compound; functional; shortest distance across [Å]; interface dipole [eV]
tetragonal molybdenum dioxide (101)/indium borate (10-11), lattice match 2; r²SCAN+rVV10; 2.02; -0.292
TbMg(100)/tungsten trioxide (001); r²SCAN+rVV10; 2.04; -2.99